Simulation summary

ZrSnO₄ (zirconium tin oxide) (I4̄m2, #119) was studied in DFT-r2SCAN, where its bulk modulus equals 178 GPa. Within DFT-r2SCAN, the Sc-Rh-Zn-Al compound ScRh₄ZnAl₂ (P4/mmm, #123) is found to have a bulk modulus of 192 GPa. Within PET-MAD-S 1.6 (machine-learned potential), Li₈Po₃Te (Pm3̄m, #221) is found to have a bulk modulus of 25 GPa. Ti7PtAg4 (C2/m) was studied in PET-OMat-S (machine-learned potential), where its bulk modulus equals 109 GPa. RbB₂AsO₆ (Pna2₁, #33) was studied in DFT-r2SCAN, where its bulk modulus equals 28 GPa. Within r²SCAN+rVV10, C₁₂H₂₆S₂ (P1̄, #2) is found to have a bulk modulus of 14 GPa. Within DFT-r2SCAN, La₆C₂O₃N (C2/m, #12) is found to have a bulk modulus of 118 GPa. Within DFT-PBEsol, the Hf-Ti-Ir compound HfTi₂Ir₉ (P3̄m1, #164) is found to have a bulk modulus of 322 GPa.